Simulation summary

## CoAg2NiAl4 in Pmmm, orthorhombic
PBEsol results
conventional cell volume (8 atoms): 109.5 Å³
volume per atom: 13.68 Å³

## Ag8Cu in P-31m
PBEsol results
unit-cell volume: 145.1 Å³
number of formula units Z: 1